Calculated properties

We ran r2SCAN on In2VTi3N2 in #156 and found that its volume is 14.0 Å³/atom.

We ran LDA on NiAlSb in F-43m and found that its lowest optical phonon at the zone centre (negative if imaginary) is 209.1 cm⁻¹.

When ScMg5 in C2/m is calculated with r2SCAN, the absorption of a small sphere in water (400 to 700 nm) is 13 μm²/μm³ and the absorption of a small sphere in water (700 to 1350 nm) is 3.0 μm²/μm³.

We ran r2SCAN on SrRh6SiP3 in P-6m2 and found that its shear modulus is 70.8 GPa, its Young's modulus is 190 GPa, its Poisson ratio is 0.34, its density is 8.62 g/cm³, its hydrostatic bulk modulus is 204 GPa and its universal anisotropy index is 0.58.

We ran PET-MAD-S 1.6 (machine-learned potential) on ordered Ge0.5Sn2.5C in #25 and found that its energy of formation is 0.60 eV/atom.

When ThGe in Fm-3m is calculated with HSE06, the computed band gap with spin-orbit coupling is 0.00 eV.

We ran PBEsol on ordered MgSe0.5Te0.5 in #123 and found that its bulk modulus is 56 GPa.

We ran r2SCAN on BaNiGe in Pnma and found that its density of states within about 0.4 eV of the Fermi level is 0.571 states/eV per atom.